Computed values

BaGeTeO6 (P-31c), negative charge carriers (e⁻) / r²SCAN with spin–orbit coupling / Seebeck coefficient (1e+18 cm⁻³ doping, 300 K) -404 μV K⁻¹ / Seebeck coefficient (1e+19 cm⁻³ doping, 300 K) -213 μV K⁻¹ / Seebeck coefficient (1e+20 cm⁻³ doping, 300 K) -73 μV K⁻¹
InS (P63/mmc), hole carriers / HSE06 with spin–orbit coupling / Seebeck coefficient (1e+18 cm⁻³ doping, 300 K) 469 μV K⁻¹ / Seebeck coefficient (1e+19 cm⁻³ doping, 300 K) 274 μV K⁻¹ / Seebeck coefficient (1e+20 cm⁻³ doping, 300 K) 106 μV K⁻¹
PtSe2 (R-3m), hole carriers / HSE06 with spin–orbit coupling / Seebeck coefficient (1e+18 cm⁻³ doping, 300 K) 552 μV K⁻¹ / Seebeck coefficient (1e+19 cm⁻³ doping, 300 K) 354 μV K⁻¹ / Seebeck coefficient (1e+20 cm⁻³ doping, 300 K) 161 μV K⁻¹ / Seebeck coefficient (1e+21 cm⁻³ doping, 300 K) 39 μV K⁻¹
cubic AlF3, negative charge carriers (e⁻) / HSE06 with spin–orbit coupling / Seebeck coefficient (1e+18 cm⁻³ doping, 300 K) -418 μV K⁻¹ / Seebeck coefficient (1e+19 cm⁻³ doping, 300 K) -226 μV K⁻¹ / Seebeck coefficient (1e+20 cm⁻³ doping, 300 K) -76 μV K⁻¹
HfZnPN (R-3m), negative charge carriers (e⁻) / r²SCAN with spin–orbit coupling (remark: The undoped crystal's own electrons and holes change the coefficient by 10 μV/K or more up to 10¹⁹ per cm³ at 600 K and up to 10²⁰ at 900 K, and the second set's often at heavier doping and lower temperature too. Those values, of which some even have their sign reversed, hang on the gap, and on giving electrons and holes the same relaxation time. r2SCAN usually makes a gap too narrow. HSE06 gives these bands a gap of 0.78 eV) / Seebeck coefficient (1e+18 cm⁻³ doping, 300 K) -579 μV K⁻¹ / Seebeck coefficient (1e+19 cm⁻³ doping, 300 K) -384 μV K⁻¹ / Seebeck coefficient (1e+20 cm⁻³ doping, 300 K) -192 μV K⁻¹ / Seebeck coefficient (1e+21 cm⁻³ doping, 300 K) -39 μV K⁻¹